Calculated properties

1. IrAl (Pm): rMS-RPBEl unit cell volume 114.1 Å³, number of formula units Z 4
2. Fe3Ni2Pd2 (Cmmm): r2SCAN cell volume V (Z = 2) 178.8 Å³
3. HgMo<sub>3</sub>Se<sub>6</sub> (C2/m): r2SCAN+rVV10 unit cell volume 902.4 Å³, number of atoms in the cell 40
4. LuYGa<sub>2</sub>O<sub>6</sub> (P4/mmm): PBE conventional cell volume 111.0 Å³, number of atoms in the cell 10
5. GaAlS<sub>3</sub> (Cc): r2SCAN cell volume V (Z = 4) 439.2 Å³, volume per atom 21.96 Å³
6. strontium bismuth tantalum oxide (Aea2): r2SCAN cell volume (56 atoms) 780.6 Å³, volume per atom 13.94 Å³
7. CdZnO<sub>2</sub> (P3m1): r2SCAN+D4 cell volume V (12 atoms) 165.6 Å³
8. Ba3Ti2O7 (I4/mmm): r2SCANh unit cell volume (Z = 2) 339.6 Å³
9. Ba3Sn2Sb4 (C2/c): r2SCAN+rVV10 unit cell volume 1414 Å³, number of atoms in the cell 36
10. Ta3WCo6 (P1): r2SCAN unit cell volume (Z = 1) 129.3 Å³, volume per atom 12.93 Å³
11. Mg<sub>2</sub>Ta<sub>2</sub>O<sub>7</sub> (C2/m): r2SCAN volume of the conventional unit cell (Z = 2) 297.6 Å³
12. AlCu (P3m1): EAM (force field) cell volume (4 atoms) 57.51 Å³, volume per atom 14.38 Å³
13. Nb<sub>3</sub>In (Pm-3n): r2SCAN unit cell volume 149.5 Å³, number of formula units Z 2
14. Fe<sub>2</sub>Ge (P-3m1): r2SCAN conventional cell volume 37.80 Å³, number of atoms in the cell 3
15. Zr<sub>7</sub>NbN<sub>8</sub> (C2/m): SevenNet-l3i5 (machine-learned potential) conventional cell volume (32 atoms) 387.8 Å³, volume per atom 12.12 Å³
16. Li<sub>4</sub>B<sub>3</sub>C<sub>5</sub> (P6<sub>3</sub>/mmc): r2SCAN volume of the unit cell 175.4 Å³, number of atoms in the cell 24
17. In<sub>2</sub>Al<sub>4</sub>N<sub>3</sub>P<sub>3</sub> (P3m1): r2SCAN unit cell volume 200.6 Å³, number of atoms in the cell 12
18. FePtAgNi<sub>5</sub> (P4/mmm): HSE06 unit cell volume 103.1 Å³, number of formula units Z 1
19. BeAg2SiO4 (I-4): r2SCAN volume of the conventional unit cell 177.6 Å³, number of formula units Z 2, volume per atom 11.10 Å³
20. niobium monophosphide (P-6m2): PBE unit cell volume (Z = 1) 32.05 Å³
21. Tm<sub>3</sub>Pd<sub>3</sub>AlGe<sub>2</sub> (P-62m): PBE unit cell volume (Z = 1) 170.7 Å³
22. CrCoNiGa (F-43m): r2SCAN cell volume V 188.5 Å³, number of atoms in the cell 16, volume per atom 11.78 Å³
23. LiMgIn (P6<sub>3</sub>/mmc): r2SCAN cell volume V (Z = 2) 121.6 Å³, volume per atom 20.26 Å³
24. Pb4Hg2Se4TeS (Cm): r2SCAN+rVV10 cell volume V 800.5 Å³, number of formula units Z 2, volume per atom 33.36 Å³